Calculated properties

Formula & Symmetry & Theory & Unscreened plasma energy of free electrons [eV] & Least unscreened plasma energy over polarisations [eV] & Lowest plasmon [eV] & Plasmonic quality −ε1/ε2 at 633 nm & Sunlight absorbed by an opaque piece [%] & Daylight through a 10 nm film [%] \\
\hline
α-zirconium & P6$_{3}$/mmc, hexagonal & r2SCAN & 4.08 & 3.96 & 9.57 & 0.15 & 37 & 15 \\
Y3In11 & Immm & r2SCAN & 4.21 & 3.97 & 11.58 & 0.45 & 29 & 15 \\